formula & symmetry & method & result \\
\hline
Li2MoS4 & Fd-3m & PET-OMAD-S (machine-learned potential) & volume of the conventional unit cell 1085 Å³; number of formula units Z 8; volume per atom 19.38 Å³ \\
Th$_{3}$IrH$_{4}$O$_{4}$ & P4/mmm & r²SCAN+rVV10 & volume of the conventional unit cell 143.0 Å³; number of atoms in the cell 12; volume per atom 11.92 Å³ \\
Lu3NiGa5 & P-62m & GGA-PBE & volume of the conventional unit cell (Z = 1) 166.7 Å³; volume per atom 18.52 Å³ \\
Cr$_{2}$Os$_{3}$Ir$_{3}$ & Pm & r²SCAN & volume of the conventional unit cell (8 atoms) 108.2 Å³ \\
Mg$_{2}$SeTe & P3m1 & r²SCAN & volume of the conventional unit cell 119.2 Å³; number of atoms in the cell 4 \\
epsilon-nickel nitride & - & AM05 & volume of the conventional unit cell (8 atoms) 76.34 Å³ \\
GeBi2SeTe3 & R3m & vdW-DF2 & volume of the conventional unit cell (hexagonal axes) 765.0 Å³; number of formula units Z 3 \\
Sr$_{5}$CaLi$_{4}$ & P4/mmm & GGA-PBEsol & volume of the conventional unit cell 386.5 Å³; number of formula units Z 1; volume per atom 38.65 Å³ \\